Simulation summary

Compound, Symmetry, Case, Method, Remark, Result
Ho4Sb3Te, "Pm-3m, cubic", -, r²SCAN+rVV10, -, density 8.32 g/cm³; energy above competing phases 6 meV/atom; states at Fermi level 0.22 per eV per atom
Mg2HgZnS4, I-42m, Mn on Mg's site, r²SCAN with HSE06 band edges, -, zero phonon line (electron capture at charge +1) 2.26 eV; relaxation energy (electron capture at charge +1) 0.40 eV; mean phonon energy (electron capture at charge +1) 32 meV; emission peak if radiative (electron capture at charge +1) 1.86 eV
Ge2Sn3C3, "Pm, monoclinic", under uniaxial strain of +0.75% in the [100] direction, DFT-PBEsol, -, volume 17.7 Å³/atom
Sr3TlBi2, "Immm, orthorhombic", -, r²SCAN+rVV10, -, theoretical band gap with spin-orbit coupling 0.00 eV
SrLaAlGeO6, "R3, rhombohedral", Cu in an interstitial position (Cu_i), "r²SCAN, against HSE06's band edges", -, "defect's donor level, below the conduction-band bottom 0.75 eV; defect's acceptor level, above the valence-band top 4.50 eV; defect's deepest level, from the nearer band edge 2.36 eV"
RhPt3Sb4, P2/m, -, DFT-r2SCAN, -, elastic constant (C11) 251 GPa; elastic constant (C12) 100 GPa; elastic constant (C13) 102 GPa; elastic constant (C22) 190 GPa; elastic constant (C23) 122 GPa; elastic constant (C33) 188 GPa
Cu2HgGeSeS3, "Cm, monoclinic", "substitutional Sb impurity at the Ge site (SbGe), growth conditions giving the lowest defect formation energy", r²SCAN with HSE06 band edges, -, formation energy with Fermi level in mid gap 1.07 eV
double perovskite Ba2ScSbO6, -, "O vacancy (VO), growth conditions giving the lowest defect formation energy", r²SCAN with HSE06 band edges, further charges may be stable, formation energy with Fermi level in mid gap 1.29 eV
Ag6MnF12, R-3, "(10-11) surface, ending in F over Ag, F and Ag", DFT-r2SCAN, -, outer atoms move out from slab middle (F) -0.10 Å
Na2TiF6, "P321, trigonal", temperature: 300 K, DFT-r2SCAN, -, frequency below which heat is carried in 100 nm grains (50%) 37 cm-1; frequency below which heat is carried in 100 nm grains (90%) 223 cm-1
Na2SnO3, "C2/c, monoclinic", free carriers (electrons), HSE06+SOC, -, Seebeck coefficient at 300 K (doping 1e+18 per cm³) -358 μV/K; Seebeck coefficient at 300 K (doping 1e+19 per cm³) -173 μV/K; Seebeck coefficient at 300 K (doping 1e+20 per cm³) -50 μV/K
TaMnSi, "P-62m, hexagonal", -, DFT-r2SCAN, -, bulk modulus 170 GPa
TiSn7O16, "Immm, orthorhombic", free carriers (electrons), r²SCAN+SOC, -, "highest power factor over relaxation time (with a coefficient of at least 100 microvolt per K, 300 K) 2.1 ×10¹⁰ W/(m K² s); highest power factor over relaxation time (with a coefficient of at least 100 microvolt per K, 600 K) 6.7 ×10¹⁰ W/(m K² s)"
KGaI4, "P2_1/c, monoclinic", -, DFT-HSE06, -, theoretical band gap 3.54 eV
PtIrO4, "Cmmm, orthorhombic", -, DFT-r2SCAN, -, theoretical band gap 0.00 eV
ScMg7N2, "P-3m1, trigonal", -, DFT-PBEsol, -, theoretical band gap 0.00 eV